## KCdAsO₄ [R3̄]
hybrid DFT (HSE06) results
computed band gap: 4.15 eV

## orthorhombic La₂CoO₄
r²SCAN+U and HSE06 results
band center of the strongest IR absorption: 226 cm⁻¹
highest infrared intensity among the vibrational modes: 1924 km/mol
infrared intensity sum: 6018 km/mol
highest LO frequency of the IR-active modes: 673 cm⁻¹

## Sc3MgN [C2/m]
DFT (r2SCAN) results
formation enthalpy: -0.84 eV per atom

## delafossite CuCoO₂ [R3̄m], temp. 300 K
r²SCAN+U results
ω at 50% κph accumulation: 137 cm⁻¹
ω at 90% κph accumulation: 286 cm⁻¹

## GaAl2N3 [Cc], Si on Al's site, site 4a at 0.5 0.08 0.5, in the growth that favours it most
r²SCAN with HSE06 band edges results
E_form at the VBM (q = +1): -2.75 eV
E_form at the VBM (q = 0): 1.74 eV

## SrMgAsF [P4/nmm], (101) surface, ending in As over MgF, from the bulk band edges
DFT (r2SCAN) results
surface EA: 3.17 eV

## ordered AgSn₁.₅Ge₀.₅As₃ [P1]
DFT (r2SCAN) results
ρ_calc: 5.657 g cm⁻³
mean nearest-neighbor separation: 2.528 Å
lattice parameter along the a axis: 7.304 Å
length of lattice vector b: 7.328 Å
unit-cell parameter c: 7.328 Å
Ge-site bond length averaged over the 4 nearest neighbours: 2.484 Å

## C₁₂H₁₄BiBr₅N₂ [P2₁/c]
r²SCAN+rVV10 shifted to the HSE06 gap results
computed absorption onset energy minus bandgap: 0.28 eV
photon energy at which the direct absorption coefficient reaches 10 μm⁻¹: 2.54 eV
absorption coefficient at 589 nm from direct transitions: 0.00 per μm
theoretical maximum power conversion efficiency of a 0.5 μm thick solar cell from direct absorption: 12.5 %

## Ta₂Nb₅Co₆ [R3̄m]
DFT (r2SCAN) results
bulk resistivity times mean free path along the axis where the product is largest: 26.9 ×10⁻¹⁶ Ω m²

## LaSc₂BiO₆ [Pmm2], Sb replacing Bi (Sb_{Bi}), 1 of 4 replaced
DFT (r2SCAN) results
substitution energy E_sub: -0.21 eV

## Sr₂Zn₁₇ [R3̄m]
DFT (r2SCAN) results
formation enthalpy: -0.19 eV per atom

## PbMn₃(PO₄)₃ [Imma]
hybrid DFT (HSE06) results
highest Mn on-site moment magnitude within atom-centered spheres: 4.25 Bohr magnetons

## Cu₂O₂F [C2/c]
DFT (r2SCAN) results
Cu 3d PDOS at EF (states/eV/Cu atom): 0.16
O 2p PDOS at EF (states/eV/O atom): 0.15
F 2p PDOS at EF (states/eV/F atom): 0.035

## CsNaTcI₆ [P312]
r²SCAN+rVV10 results
energy above hull (E_hull): 101 meV atom⁻¹
cohesive energy (E_coh): 2.71 eV per atom
ρ_calc: 4.02 g cm⁻³
DFT+SOC formation energy: -0.775 eV per atom

## Ni₃BAs [C2/m]
DFT (r2SCAN) results
occupation n_3d per Ni atom: 8.8
normalized first moment of the occupied Ni 3d projected density of states about EF: -2.39 eV
occupation n_2p per B atom: 2.8
normalized first moment of the occupied B 2p projected density of states about EF: -5.74 eV
occupation n_4s per As atom: 1.7
normalized first moment of the occupied As 4s projected density of states about EF: -12.19 eV

## potassium hydrogen sulfide (KSH) [P2₁/m]
DFT (r2SCAN) results
remark: without LO-TO splitting
top zone-centre optical mode: 2651 cm⁻¹

## B19 WIr, gap: HSE06
an index that was given by hand results
remark: with an index that was given by hand
mask ΔBF between two pitches: 13.6 nm
thickness for OD 3 at 193 nm: 38 nm
dense-line contrast of the mask: 90.9 %
n_film(193 nm): 1.00
k (film, λ = 193 nm): 2.90

## HfCu₂P₂ [P3̄m1]
PBEsol with spin–orbit coupling results
superconducting Tc for a Coulomb pseudopotential of 0.10: 0.00 K
superconducting Tc for a Coulomb pseudopotential of 0.16: 0.00 K

## CsRb₂RuF₆ [Pmmn]
DFT (r2SCAN) results
net magnetization: 0.10 μ_B/atom

## BiScTe₃ [R3m], conduction electrons
HSE06 with spin–orbit coupling results
maximum power factor divided by relaxation time at room temperature: 2.4 ×10¹⁰ W/(m K² s)
maximum power factor divided by relaxation time at 600 K: 6.6 ×10¹⁰ W/(m K² s)
maximum power factor divided by relaxation time at 900 K: 10 ×10¹⁰ W/(m K² s)

## SrAg₄As₂ [P4₂/mnm]
DFT (r2SCAN) results
remark: metallic, and in good metals electrons carry most of the heat
ratio of bulk to shear moduli (K/G): 2.46
speed of sound (longitudinal): 3.86 km/s
transverse elastic wave velocity vt: 1.98 km/s
mean sound velocity vm: 2.22 km/s
Debye characteristic temperature: 241 K
amorphous limit of the lattice thermal conductivity: 0.58 W/mK

## YMgInS₄ [Imma], Li replacing Mg (Li_{Mg})
r²SCAN with HSE06 band edges results
E_ZPL (electron capture, initial charge 0): 1.11 eV
relaxation energy for electron capture in charge state 0: 0.65 eV
avg. phonon energy (e⁻ capture at q = 0): 25 meV
lower bound on the Huang–Rhys factor S for electron capture in charge state 0: 25.6
classical activation energy for non-radiative electron capture by a centre of charge 0: 0.08 eV
emission peak energy for radiative electron capture in charge state 0: 0.45 eV

## BaCuScTe₃ [P2₁/m]
r²SCAN+rVV10 results
me*: 0.54 m₀

## MgPd₂ [Pnma]
DFT (r2SCAN) results
plasma frequency: 4.7 eV
rms Fermi velocity √⟨v_F²⟩: 0.79 ×10⁶ m/s
ω_log: 14 meV
coupling-weighted RMS phonon energy: 18 meV
EPC constant λ × second moment of the phonon energy ⟨ω²⟩: 28 meV²
energy below which phonons contribute 50% of the EPC constant λ: 14 meV

## Y₃Ru₂Al₉ [Immm]
DFT (r2SCAN) results
bulk resistivity times mean free path along the axis where the product is largest: 29.3 ×10⁻¹⁶ Ω m²

## Fm-3m NaCl(100) on I-4 Cu2ZnSnS4(001), fit 2
r²SCAN+rVV10 results
work of separation (WoS): 0.452 J/m²
d_min (film–substrate): 2.52 Å

## BaO2 [C2/c], electrons
HSE06 with spin–orbit coupling results
absolute Seebeck coefficient S(T = 600 K) at doping level N = 1e+18 cm⁻³: -624 uV/K
absolute Seebeck coefficient S(T = 600 K) at doping level N = 1e+19 cm⁻³: -426 uV/K
absolute Seebeck coefficient S(T = 600 K) at doping level N = 1e+20 cm⁻³: -234 uV/K
absolute Seebeck coefficient S(T = 600 K) at doping level N = 1e+21 cm⁻³: -91 uV/K

## Ba₂GaSbS₅(011) [Pnma], BaS termination above SbS₂, from the bulk band edges
hybrid DFT (HSE06) results
surface EA: 2.08 eV

## PbPa₂NpO₈ [I4̄m2]
hybrid DFT (HSE06) results
computed band gap: 1.91 eV

## Zr₂IrGa₃ [Cm]
DFT (r2SCAN) results
interband imaginary permittivity ε″ at 0.5 eV: 80
interband imaginary permittivity ε″ at 0.75 eV: 47
interband imaginary permittivity ε″ at 1 eV: 33
interband imaginary permittivity ε″ at 1.25 eV: 28
interband imaginary permittivity ε″ at 1.5 eV: 23
interband imaginary permittivity ε″ at 2 eV: 20

## ordered In₀.₇₅Al₀.₂₅Sb₀.₇₅As₀.₂₅ [Cm]
PET-OMat-S (machine-learned potential) results
V/N: 33.0 Å^3/atom

## Mg₆NiBi₂ [P6̄2m]
DFT (r2SCAN) results
shear modulus μ: 23.4 GPa
Young modulus: 60.2 GPa
Poisson coefficient: 0.28
ρ_calc: 5.12 g cm⁻³
B: 46.5 GPa
universal anisotropy index (5G_V/GR + KV/KR − 6): 0.18